DFT results

CoCuAl2 in I4/mmm, #139 / PET-OMat-S (machine-learned potential) / C44: 108.7 GPa / Poisson's ratio ν_H in the Hill approximation: 0.300 / speed of sound (longitudinal, polycrystalline): 6.279 km/s / transverse acoustic velocity v_T in polycrystalline form: 3.357 km/s / elastic Debye temperature θ_D: 482.4 K
CaBiSe2F in P4/nmm, #129 / SevenNet-l3i5 (machine-learned potential) / C44: 8.82 GPa / Poisson's ratio ν_H in the Hill approximation: 0.332 / speed of sound (longitudinal, polycrystalline): 3.448 km/s / transverse acoustic velocity v_T in polycrystalline form: 1.728 km/s / elastic Debye temperature θ_D: 199.0 K
VPd5Zn in P4/mmm, #123 / PET-OMat-S (machine-learned potential) / C44: 80.40 GPa / Poisson's ratio ν_H in the Hill approximation: 0.312 / speed of sound (longitudinal, polycrystalline): 4.643 km/s / transverse acoustic velocity v_T in polycrystalline form: 2.427 km/s / elastic Debye temperature θ_D: 323.2 K
Co4Ag3 in I4/mmm, #139 / PET-OMat-S (machine-learned potential) / C44: 58.35 GPa / Poisson's ratio ν_H in the Hill approximation: 0.354 / speed of sound (longitudinal, polycrystalline): 4.258 km/s / transverse acoustic velocity v_T in polycrystalline form: 2.023 km/s / elastic Debye temperature θ_D: 281.6 K
Fe3As in Pm-3n / DFT-PBEsol / C44: 58.79 GPa / maximum site-projected spin moment: 2.277 μB / Poisson's ratio ν_H in the Hill approximation: 0.304 / speed of sound (longitudinal, polycrystalline): 5.833 km/s / transverse acoustic velocity v_T in polycrystalline form: 3.093 km/s / elastic Debye temperature θ_D: 454.0 K
Ti5Ta4Pt in P4/mmm, #123 / MACE-MPA-0 (machine-learned potential) / C44: 42.82 GPa / Poisson's ratio ν_H in the Hill approximation: 0.411 / speed of sound (longitudinal, polycrystalline): 3.951 km/s / transverse acoustic velocity v_T in polycrystalline form: 1.532 km/s / elastic Debye temperature θ_D: 200.8 K
K2Li2SrP2 in R-3m / DFT-PBEsol / C44: 1.44 GPa / Poisson's ratio ν_H in the Hill approximation: 0.186
In2GaPSb2 in P-4m2 / PET-OMat-S (machine-learned potential) / C44: 31.78 GPa / Poisson's ratio ν_H in the Hill approximation: 0.269 / empirically estimated Vickers hardness: 3.740 GPa / speed of sound (longitudinal, polycrystalline): 3.901 km/s / transverse acoustic velocity v_T in polycrystalline form: 2.193 km/s / elastic Debye temperature θ_D: 231.7 K
W2NbB2 in P4/mbm, #127 / SevenNet-0 (machine-learned potential) / C44: 91.77 GPa / Poisson's ratio ν_H in the Hill approximation: 0.382 / speed of sound (longitudinal, polycrystalline): 5.442 km/s / transverse acoustic velocity v_T in polycrystalline form: 2.379 km/s / elastic Debye temperature θ_D: 348.6 K
TiNbSi2As2 in P4mm / SevenNet-0 (machine-learned potential) / C44: 25.04 GPa / Poisson's ratio ν_H in the Hill approximation: 0.359 / speed of sound (longitudinal, polycrystalline): 5.684 km/s / transverse acoustic velocity v_T in polycrystalline form: 2.667 km/s / elastic Debye temperature θ_D: 352.6 K
In2Al4N3As3 in P3m1, #156 / MACE-MPA-0 (machine-learned potential) / C44: 36.71 GPa / Poisson's ratio ν_H in the Hill approximation: 0.344 / empirically estimated Vickers hardness: 4.902 GPa / speed of sound (longitudinal, polycrystalline): 5.468 km/s / transverse acoustic velocity v_T in polycrystalline form: 2.663 km/s / elastic Debye temperature θ_D: 338.2 K
Ti3MoAl2C2 in P3m1 / PET-OMat-S (machine-learned potential) / C44: 115.4 GPa / Poisson's ratio ν_H in the Hill approximation: 0.195 / speed of sound (longitudinal, polycrystalline): 7.881 km/s / transverse acoustic velocity v_T in polycrystalline form: 4.850 km/s / elastic Debye temperature θ_D: 665.3 K
BaIr2BAs in I4mm, #107 / PET-OMat-S (machine-learned potential) / C44: 32.67 GPa / Poisson's ratio ν_H in the Hill approximation: 0.242 / speed of sound (longitudinal, polycrystalline): 3.829 km/s / transverse acoustic velocity v_T in polycrystalline form: 2.233 km/s / elastic Debye temperature θ_D: 272.0 K
CoPd5 in P-62m, #189 / SevenNet-0 (machine-learned potential) / C44: 34.51 GPa / Poisson's ratio ν_H in the Hill approximation: 0.391 / speed of sound (longitudinal, polycrystalline): 4.525 km/s / transverse acoustic velocity v_T in polycrystalline form: 1.915 km/s / elastic Debye temperature θ_D: 262.2 K
Rb3Ag3As2 in R-3m, #166 / DFT-PBEsol / C44: 10.92 GPa / highest Γ-point phonon frequency of the simulation cell: 237.8 cm⁻¹ / Poisson's ratio ν_H in the Hill approximation: 0.316 / speed of sound (longitudinal, polycrystalline): 2.679 km/s / transverse acoustic velocity v_T in polycrystalline form: 1.390 km/s / elastic Debye temperature θ_D: 150.7 K
Ti6Al2P in P-62m / PET-OMat-S (machine-learned potential) / C44: 77.41 GPa / Poisson's ratio ν_H in the Hill approximation: 0.290 / speed of sound (longitudinal, polycrystalline): 6.869 km/s / transverse acoustic velocity v_T in polycrystalline form: 3.732 km/s / elastic Debye temperature θ_D: 488.4 K
LiMgBi in P63mc, #186 / DFT-PBEsol / C44: 11.90 GPa / Poisson's ratio ν_H in the Hill approximation: 0.323 / speed of sound (longitudinal, polycrystalline): 2.931 km/s / transverse acoustic velocity v_T in polycrystalline form: 1.500 km/s / elastic Debye temperature θ_D: 170.8 K
CaRhSi in P4/nmm, #129 / MACE-MPA-0 (machine-learned potential) / C44: 38.50 GPa / Poisson's ratio ν_H in the Hill approximation: 0.272 / speed of sound (longitudinal, polycrystalline): 5.258 km/s / transverse acoustic velocity v_T in polycrystalline form: 2.943 km/s / elastic Debye temperature θ_D: 359.7 K
Ti3In3Al2 in P-62m, #189 / SevenNet-l3i5 (machine-learned potential) / C44: 49.90 GPa / Poisson's ratio ν_H in the Hill approximation: 0.323 / speed of sound (longitudinal, polycrystalline): 4.660 km/s / transverse acoustic velocity v_T in polycrystalline form: 2.381 km/s / elastic Debye temperature θ_D: 299.3 K
HfAu8 in I4/mmm, #139 / MACE-MPA-0 (machine-learned potential) / C44: 31.20 GPa / Poisson's ratio ν_H in the Hill approximation: 0.421 / speed of sound (longitudinal, polycrystalline): 3.015 km/s / transverse acoustic velocity v_T in polycrystalline form: 1.115 km/s / elastic Debye temperature θ_D: 143.1 K
TaSiC2 in P-4m2 / PET-MAD-S 1.6 (machine-learned potential) / C44: 81.47 GPa / Poisson's ratio ν_H in the Hill approximation: 0.319 / speed of sound (longitudinal, polycrystalline): 6.379 km/s / transverse acoustic velocity v_T in polycrystalline form: 3.292 km/s / elastic Debye temperature θ_D: 476.5 K
Rb3K2AgSb2 in R-3m, #166 / PET-OMAD-S (machine-learned potential) / C44: 3.92 GPa / Poisson's ratio ν_H in the Hill approximation: 0.286 / speed of sound (longitudinal, polycrystalline): 2.570 km/s / transverse acoustic velocity v_T in polycrystalline form: 1.407 km/s / elastic Debye temperature θ_D: 138.8 K
Ca2Pd4As3Sb in P-4m2 / PET-OMat-S (machine-learned potential) / C44: 17.78 GPa / Poisson's ratio ν_H in the Hill approximation: 0.406 / speed of sound (longitudinal, polycrystalline): 3.929 km/s / transverse acoustic velocity v_T in polycrystalline form: 1.563 km/s / elastic Debye temperature θ_D: 193.2 K
Cs in Im-3m, #229 / revTPSS (remark: from a calculation that gave no moduli) / C44: 1.4 GPa / C66: 1.4 GPa; vs measured: C44 1.48 GPa (bcc, single crystal, 78 K)
YAu2 in I4/mmm, #139 / PET-OMAD-S (machine-learned potential) / C44: 43.44 GPa / Poisson's ratio ν_H in the Hill approximation: 0.320 / speed of sound (longitudinal, polycrystalline): 3.535 km/s / transverse acoustic velocity v_T in polycrystalline form: 1.819 km/s / elastic Debye temperature θ_D: 222.9 K
KNaCdTe2 in I-4m2, #119 / PET-OMAD-S (machine-learned potential) / C44: 0.76 GPa / Poisson's ratio ν_H in the Hill approximation: 0.381
MgIr2Sn2 in P-3m1, #164 / MACE-MPA-0 (machine-learned potential) / C44: 42.43 GPa / Poisson's ratio ν_H in the Hill approximation: 0.327 / speed of sound (longitudinal, polycrystalline): 3.991 km/s / transverse acoustic velocity v_T in polycrystalline form: 2.024 km/s / elastic Debye temperature θ_D: 252.5 K